TaWGe2Si2 [C2/m, #12]
functional: GGA-PBEsol
density of states within about 0.2 eV of the Fermi level: 0.259 states/eV per atom
shear modulus (Hill average): 156.3 GPa
Young's modulus (Hill average): 369.6 GPa
Drude plasma energy (mean over directions): 4.299 eV
resistivity times mean free path, ρλ (mean over directions): 17.35 10⁻¹⁶ Ω m²
Poisson's ratio (Hill average): 0.182